According to r2SCAN, LaIr2P in Cmcm, orthorhombic has a reflectivity at 450 nm of 49 %, a reflectivity at 550 nm of 50 %, a reflectivity at 633 nm of 51 % and a reflectivity at 650 nm of 51 %.